Simulation summary

Compound; Symmetry; System; Method; Seebeck coefficient calculated with AMSET at 900 K and a hole concentration of 10¹⁹ cm⁻³ [μV/K]; AMSET-calculated p-type power factor maximized over carrier concentration at 900 K [μW/(cm K²)]; Maximum p-type power factor along the best axis at 900 K from AMSET [μW/(cm K²)]; Ratio of the maximum p-type power factor along the best axis to the worst-axis power factor at the same carrier concentration (AMSET, 900 K); Peak p-type ZT at 900 K with an assumed lattice thermal conductivity
tetragonal MgAg2GeTe4; I-42m, no. 121; temperature: 900, bands: hse06, carriers: holes, doping: 19; AMSET without the carriers' screening of phonons (r2SCAN's bands fitted to HSE06's, with spin-orbit coupling); 410; 20.9; 23.2; 1.4; 1.05